DFT results

With r2SCAN with spin–orbit coupling, we obtain for n-type conduction in monoclinic Cu2ZnSiSe2S2 in C2 a thermopower at 600 K for a doping level of 1e+18 cm⁻³ of -378 uV/K, a thermopower at 600 K for a doping level of 1e+19 cm⁻³ of -194 uV/K and a thermopower at 600 K for a doping level of 1e+20 cm⁻³ of -94 uV/K.
Calculations on electrons in Pb4Zr3TiO12 in I4mm with r2SCAN with spin–orbit coupling yield a thermopower at 600 K for a doping level of 1e+18 cm⁻³ of -456 uV/K, a thermopower at 600 K for a doping level of 1e+19 cm⁻³ of -262 uV/K and a thermopower at 600 K for a doping level of 1e+20 cm⁻³ of -99 uV/K.